formula & symmetry & observed & functional & energy above the hull (EAH) [meV atom⁻¹] & energy of cohesion [eV atom⁻¹] & DOS at the Fermi level [per eV per atom] & band value of the electronic specific heat coefficient [mJ/(mol K²)] & mass density [g/cc] \\
\hline
SrCaZnSi3 & Fmmm & - & r2SCAN & 10 & 3.72 & 0.38 & 5.34 & 3.50 \\
stage-1 C$_{8}$Rb & - & Sommerfeld coefficient = 5.814 mJ/(mol K²) (low-temperature calorimetry) & r2SCAN & 0.0 & 6.91 & 0.20 & 4.14 & 2.51 \\